First-principles data

We ran DFT (r2SCAN) on G-phase Ti₆Ni₇Al₁₆ and found that its stiffness coefficient c11 is 262 GPa, its stiffness coefficient c12 is 85.1 GPa and its stiffness coefficient c44 is 115 GPa.

When Ca₂NiPtO₆ (No. 14) is calculated with r2SCAN+U, the stiffness coefficient c11 is 207 GPa, the stiffness coefficient c12 is 110 GPa, the stiffness coefficient c13 is 106 GPa, the stiffness coefficient c22 is 216 GPa, the stiffness coefficient c23 is 112 GPa and the stiffness coefficient c33 is 204 GPa.

We ran DFT (r2SCAN) on Sc₃AuAl₂ (No. 123) and found that its stiffness coefficient c11 is 113 GPa, its stiffness coefficient c12 is 88.4 GPa, its stiffness coefficient c13 is 74.5 GPa, its stiffness coefficient c33 is 116 GPa, its stiffness coefficient c44 is 72.3 GPa and its stiffness coefficient c66 is 71.3 GPa.

When CaCN₂ (No. 62) is calculated with DFT (r2SCAN), the stiffness coefficient c44 is 20.1 GPa, the stiffness coefficient c55 is 33.0 GPa and the stiffness coefficient c66 is 23.6 GPa.